- Zr2Re7N14 (space group C2221): PBEsol unit-cell volume (92 atoms) 1048 Å³
- Y2MnS4 (space group No. 227): PET-OMat-S (machine-learned potential) volume of the conventional unit cell 1364 Å³, number of formula units Z 8
- In3AlAs4 (space group No. 160): PBE conventional cell volume (hexagonal axes) 672.0 Å³, number of formula units Z 3
- Cu3SbSe4 (space group No. 121): HISS unit cell volume 363.0 Å³, number of formula units Z 2, volume per atom 22.69 Å³
- BaCuS3 (space group No. 4): r2SCAN+rVV10 unit cell volume 240.0 Å³, number of formula units Z 2, volume per atom 24.00 Å³
- SrN6 (space group P21/m): r2SCAN cell volume (14 atoms) 199.9 Å³
- Nb3AsP2 (space group No. 5): r2SCAN unit cell volume (Z = 4) 395.9 Å³
- NpP (space group No. 194): PBEsol cell volume (4 atoms) 84.96 Å³, volume per atom 21.24 Å³